Computed values

When HgCdO2 (C2/m) is calculated with r2SCANh, the volume of the unit cell is 128.7 Å³ and the number of formula units Z is 2.

We ran PW91 on silicon(IV) oxide (No. 180) and found that its volume of the unit cell is 125.7 Å³, its number of formula units Z is 3 and its volume per atom is 13.97 Å³.

We ran DFT-r2SCAN on PtNi8Y3 (No. 160) and found that its volume of the unit cell (hexagonal axes) is 515.9 Å³ and its number of formula units Z is 3.

When AgKRb4Te2H2 (No. 139) is calculated with PET-MAD-S 1.6 (machine-learned potential), the volume of the unit cell is 625.2 Å³, the number of formula units Z is 2 and the volume per atom is 31.26 Å³.

When HgAg2GeSSe3 (No. 8) is calculated with PET-MAD-S 1.6+D3(BJ) (machine-learned potential), the volume of the unit cell (Z = 2) is 401.1 Å³.

We ran MACE-MPA-0 (machine-learned potential) on NbSi2C3 (No. 186) and found that its volume of the unit cell is 142.1 Å³ and its number of atoms in the cell is 12.

We ran DFT-r2SCAN on ZrSc8N6 (No. 148) and found that its volume of the unit cell (hexagonal axes) is 640.0 Å³, its number of atoms in the cell is 45 and its volume per atom is 14.22 Å³.

We ran rev-vdW-DF2 on SrCaGe2TeS3 (Pm) and found that its volume of the unit cell is 206.9 Å³, its number of atoms in the cell is 8 and its volume per atom is 25.87 Å³.

When AlGa2B3 (No. 147) is calculated with DFT-r2SCAN, the volume of the unit cell is 874.8 Å³ and the number of atoms in the cell is 72.

We ran MS2 on rock-salt lead monoselenide and found that its volume of the unit cell (Z = 4) is 229.5 Å³.

When Ni5Co (No. 12) is calculated with PET-OMat-S (machine-learned potential), the volume of the unit cell is 129.2 Å³ and the number of formula units Z is 2.

We ran DFT-PBEsol on Au2SbCl (No. 160) and found that its volume of the unit cell (hexagonal axes, 12 atoms) is 305.9 Å³ and its volume per atom is 25.49 Å³.

When Bi6S2Se2Te5 (No. 12) is calculated with rVV10, the volume of the unit cell is 997.4 Å³ and the number of atoms in the cell is 30.

When ZrZn8Cu16Si7S32 (No. 8) is calculated with r2SCANh, the volume of the unit cell is 2332 Å³ and the number of atoms in the cell is 128.

We ran PET-OMat-S+D3(BJ) (machine-learned potential) on aluminium nitride and found that its volume of the unit cell (Z = 2) is 41.61 Å³.

We ran DFT-r2SCAN on SnInNb2 (No. 12) and found that its volume of the unit cell is 2131 Å³, its number of formula units Z is 26 and its volume per atom is 20.49 Å³.

We ran r2SCAN+U+rVV10 on CuLiO2 (No. 227) and found that its volume of the unit cell is 540.8 Å³ and its number of formula units Z is 16.

When In4SiS4 (No. 9) is calculated with r2SCAN+rVV10, the volume of the unit cell (Z = 4) is 913.7 Å³.

When CsAlTe2 (I-42d) is calculated with HSE06+D3, the volume of the unit cell is 588.5 Å³ and the number of formula units Z is 4.

When MoTi2Te6 (No. 12) is calculated with r2SCAN+rVV10, the volume of the unit cell is 485.1 Å³ and the number of formula units Z is 2.

When Sb3S4 (No. 166) is calculated with optB88-vdW, the volume of the unit cell (hexagonal axes, Z = 3) is 525.1 Å³ and the volume per atom is 25.01 Å³.

We ran DFT-HSE06 on SnNiPd2 (No. 123) and found that its volume of the unit cell is 59.57 Å³, its number of formula units Z is 1 and its volume per atom is 14.89 Å³.

We ran DFT-r2SCAN on α-Be17Ti2 and found that its volume of the unit cell (hexagonal axes, 57 atoms) is 499.3 Å³.

We ran DFT-PBE on TaNbBa2O6 (No. 123) and found that its volume of the unit cell is 139.9 Å³ and its number of formula units Z is 1.

When Hg3BeS2Se2 (No. 42) is calculated with DFT-r2SCAN, the volume of the unit cell is 770.0 Å³ and the number of atoms in the cell is 32.

When HfTiPd4O12 (C2/m) is calculated with DFT-r2SCAN, the volume of the unit cell is 387.5 Å³ and the number of formula units Z is 2.

We ran DFT-r2SCAN on SnZnCuAgTe4 (No. 82) and found that its volume of the unit cell is 485.4 Å³, its number of atoms in the cell is 16 and its volume per atom is 30.34 Å³.

We ran DFT-r2SCAN on LiCo5S8 (F-43m) and found that its volume of the unit cell is 859.0 Å³, its number of atoms in the cell is 56 and its volume per atom is 15.34 Å³.

We ran DFT-r2SCAN on SnInRh4Mg2 (No. 123) and found that its volume of the unit cell is 124.2 Å³, its number of atoms in the cell is 8 and its volume per atom is 15.52 Å³.

We ran r2SCAN+U on lithium cobalt orthosilicate (No. 33) and found that its volume of the unit cell is 328.3 Å³, its number of formula units Z is 4 and its volume per atom is 10.26 Å³.

When AuCs2ClF8 (No. 71) is calculated with DFT-r2SCAN, the volume of the unit cell is 455.5 Å³, the number of formula units Z is 2 and the volume per atom is 18.98 Å³.

When CuCa2KCl6 (No. 146) is calculated with rev-vdW-DF2, the volume of the unit cell (hexagonal axes) is 801.0 Å³ and the number of formula units Z is 3.